DFT results

At the HSE level, an oxygen vacancy defect in AlVO4 (C2/m, No. 12) (4i site at (0.14, 0, 0.01)) (remark: further charges may be stable) shows a double donor level (2+/+) above E_v of 2.11 eV and a double donor level (2+/+) below E_c of 1.76 eV. At the HSE06 with spin–orbit coupling level, holes in RhBO3 (R-3c) shows a peak thermoelectric power factor per relaxation time at room temperature of 28 ×10¹⁰ W/(m K² s), a peak thermoelectric power factor per relaxation time at 600 K of 40 ×10¹⁰ W/(m K² s) and a peak thermoelectric power factor per relaxation time at 900 K of 45 ×10¹⁰ W/(m K² s). According to r2SCAN+rVV10 with HSE06 band edges, a nitrogen atom occupying a selenium lattice site in MgCdSe2 (P-4m2, No. 115) (optimal growth conditions for forming the defect) has a formation energy with the Fermi level at midgap of 2.51 eV. At the HSE06 with spin–orbit coupling level, AgBiZrS4 (Imma, No. 74) shows an intrinsic conductivity per unit relaxation time (σ/τ) at T = 900 K of 0.0021 ×10¹⁸ per Ω m s. According to r2SCAN+rVV10 with HSE06 band edges, a tin atom occupying an antimony lattice site in hexagonal Rb3Sb (optimal growth conditions for forming the defect) has a defect formation energy at the valence band maximum (q = +1) of 0.20 eV, a defect formation energy at the valence band maximum (q = 0) of 0.47 eV and a defect formation energy at the valence band maximum (q = -1) of 1.44 eV. At the r²SCAN level, the (112) surface of LiPd2Al (I4/mmm) shows a work function Φ of 4.16 eV. According to r2SCAN with HSE06 band edges, a nitrogen-on-silicon antisite in BaSiN2 (Cmce, No. 64) (optimal growth conditions for forming the defect) has a defect formation energy at the valence band maximum (q = +1) of 4.92 eV. At the HSE level, TaMo6 (R-3m, No. 166) (biaxial ε_∥ = -1%, (0001) plane) shows a calculated band gap of 0.00 eV. According to r²SCAN, Sc6SnS4 (Cmcm, No. 63) has a heat of formation of -1.72 eV per atom. At the r2SCAN with spin–orbit coupling level, p-type transport in CuRhSnS4 (Imma, No. 74) (remark: The undoped crystal's own electrons and holes change the coefficient by 10 μV/K or more up to 10¹⁸ per cm³ at 600 K and up to 10¹⁹ at 900 K, and the second set's often at heavier doping and lower temperature too. Those values, of which some even have their sign reversed, hang on the gap, and on giving electrons and holes the same relaxation time. r2SCAN usually makes a gap too narrow. HSE06 gives these bands a gap of 1.55 eV) shows a highest power factor normalised by the relaxation time at room temperature with a Seebeck coefficient of magnitude no less than 100 microvolts per K of 10 ×10¹⁰ W/(m K² s). At the r2SCAN+rVV10 level, Ba2CdZnO2Te2 (P3m1, No. 156) shows an energy above the convex hull of 21 meV per atom, a cohesive energy of the solid of 4.07 eV per atom, a mass density of 5.76 g/cm^3 and a ΔE_f with SOC of -1.798 eV per atom. At the r2SCAN+rVV10 level, MgIn2Bi2 (Cm, No. 8) shows an average Bader volume of Mg of 9.1 Å^3, an average Bader volume of In of 27.5 Å^3 and an average Bader volume of Bi of 43.8 Å^3.